Simulation summary

compound, space group, method, remark, result
SrSnTa2O7, "Ima2, no. 46", HSE06, -, total spin moment 0.00 μB/formula unit
CuGaF4, R-3m, PBEsol, -, magnetic moment 0.11 μB/formula unit
CrWPt10, "I4/mmm, no. 139", HISS, doubtful; another spin order may be lower, total spin moment per formula unit 4.61 μB
MnIn12, "Im-3, no. 204", r2SCAN, other calculations of this phase find no net moment, magnetic moment 3.85 μB per formula unit